Simulation summary

Formula, Space group, Theory, Frequency of the strongest IR mode [cm⁻¹], IIR of the strongest band [km/mol], Total infrared absorption intensity [km/mol], max. polar LO freq. [cm⁻¹]
trigonal SrMgZnF₆, "P-31c, #163", DFT (r2SCAN), 376, 670, 2043, 529
α-Sm₂S₃, -, DFT (r2SCAN), 204, 552, 2636, 336
tetragonal TmCrO₄, "I4₁22, #98", r2SCAN+U and HSE06, 774, 2231, 5659, 952
antifluorite Rb₂O, "Fm-3m, #225", r2SCAN+rVV10 and r2SCAN, 190, 902, 902, 314
monoclinic CuAs₂O₆, "C2/m, #12", r2SCAN and HSE06, 549, 1735, 6250, 781
cubic Na₂S, -, DFT (r2SCAN), 213, 554, 554, 296
triclinic TmWO₄Cl, "P-1, #2", DFT (r2SCAN), 911, 1270, 4928, 1010
Zn2Fe3CrO8, R-3m, r2SCAN+U and HSE06, 369, 2396, 10345, 661